Calculated properties

Task: estimate the HSE06 result for BiCuS2 (Pnma, #62) (under 3 GPa pressure).
Answer: calculated minimum direct band gap 1.524 eV
Experiment gives BiCuS2 (Pnma) at ambient pressure a band gap of 1.65 eV (approximate value).

Task: estimate the GW (G₀W₀@r2SCAN) result for ordered Ba0.5Sr0.5LiSb (P-3m1, #164).
Answer: calculated minimum direct band gap 1.895 eV

Q: What does r2SCAN give for thortveitite (scandium pyrosilicate) (under 5 GPa pressure)?
A: The calculated minimum direct band gap is 5.278 eV.

Q: What does GLLB-SC give for wurtzite ZnS (P63mc) (-1.6% uniaxial strain along [11-20])?
A: The calculated minimum direct band gap is 3.658 eV.
Experiment gives unstrained ZnS (2H, P63mc) a band gap of 3.91 eV (2 K, gap at Gamma).

Task: estimate the HSE06 result for FrLi3S2 (P-3m1) (-1% biaxial strain in the (10-10) plane).
Answer: calculated minimum direct band gap 3.704 eV

Q: What does HSE06 give for Ca4Bi2O (I4/mmm)?
A: The calculated minimum direct band gap is 1.795 eV.

Task: estimate the DD-RSH-CAM result for ordered Ga0.5Al0.5N (Pmn2_1, #31) (-4.5% (001) biaxial strain, out-of-plane dimension fixed).
Answer: calculated minimum direct band gap 5.463 eV

Q: What does HSE06+D3(BJ) give for HgLiI3 (C2/m, #12)?
A: The calculated minimum direct band gap is 2.604 eV.

Q: What does GAM give for K3HCl2 (P-3m1, #164) (in the Rb3HCl2 lattice)?
A: The calculated minimum direct band gap is 3.470 eV.

Q: What does PBE0+SOC give for ordered Mg0.5Zn0.5S0.75Te0.25 (Amm2, #38)?
A: The calculated minimum direct band gap is 2.577 eV, the Voigt–Reuss–Hill shear modulus is 23.49 GPa, the Young's modulus (Voigt–Reuss–Hill average) is 62.05 GPa, the Poisson's ratio (Hill) is 0.321, the aggregate compressional wave velocity V_P is 5.008 km s⁻¹ and the transverse wave speed c_T in a polycrystalline solid is 2.571 km s⁻¹.

Q: What does r2SCANh give for CBrN (Pmmn, #59)?
A: The calculated minimum direct band gap is 6.359 eV.

Q: What does HSE06 give for ordered In0.2Al0.8P0.2As0.8 (R3m, #160) (uniaxially strained by +1.5% along [0001], zero transverse strain)?
A: The calculated minimum direct band gap is 1.739 eV.

Task: estimate the MN12-SX result for POFCl2 (P2_1/c, #14).
Answer: calculated minimum direct band gap 7.192 eV

Task: estimate the mBEEF result for ordered In0.5Al0.5P (P3m1, #156) (under 4 GPa pressure).
Answer: calculated minimum direct band gap 2.368 eV
In the lab, In0.5Al0.5P (alloy, F-43m) shows a smallest direct gap of 2.61 eV (film, 6e+17 carriers per cm³, p-type cladding layer in laser structure, photoreflectance).

Q: What does HSE06 give for ordered In2CS0.5Se0.5 (I-4, #82)?
A: The calculated minimum direct band gap is 1.268 eV.

Task: estimate the HSE12s result for ordered In0.5Ga0.5P0.5Sb0.5 (Pmm2, #25).
Answer: calculated minimum direct band gap 0.600 eV

Task: estimate the SCAN result for magnesium metasilicate post-perovskite (ε_[010] = +2%, uniaxial).
Answer: calculated minimum direct band gap 5.745 eV
When unstrained MgSiO3 (enstatite, Pbca) is measured, the band gap is 8.8 eV (300 K, normal-incidence specular reflectance).

Q: What does PBEsol give for Zr2HfSiC4 (P3m1, #156)?
A: The calculated minimum direct band gap is 0.880 eV.

Q: What does GW (G₀W₀@r2SCAN) give for AlBNP (Pmc2_1, #26) (+3% (100) biaxial strain, out-of-plane dimension fixed)?
A: The calculated minimum direct band gap is 2.020 eV.

Q: What does LDA give for high-temperature barium metasilicate (+2.4% (001) biaxial strain, out-of-plane dimension fixed)?
A: The calculated minimum direct band gap is 4.401 eV.

Q: What does N12-SX give for Bi2CdS4 (R-3m, #166)?
A: The calculated minimum direct band gap is 1.692 eV.

Q: What does revPBE0 give for ordered In0.4Ga0.6As (Imm2, #44) (under biaxial strain of +1% in the (001) plane)?
A: The calculated minimum direct band gap is 1.254 eV.
When In0.4Ga0.6As (alloy, F-43m) is measured, the band gap is 0.9 eV (polycrystal, direct, n-type, extrapolated to 0 K, optical absorption).

Q: What does HSE06 give for silver monobromide (P4_2/mnm, #136)?
A: The calculated minimum direct band gap is 2.388 eV.
Measurements on AgBr (phase not stated) find a smallest direct gap of 4.44 eV (4.2 K, exciton peak plus binding energy, optical absorption).

Task: estimate the HSE06 result for MgZnSe2 (Pmn21) (on the lattice of MgCdSe2).
Answer: calculated minimum direct band gap 1.988 eV